Calculations on Nb2WSe4S2 (space group P3m1) with HSE06 yield a calculated energy gap of 0.31 eV.
Calculations on TiTa4Mo5 (space group P4/mmm) with HISS yield a calculated energy gap of 0.00 eV.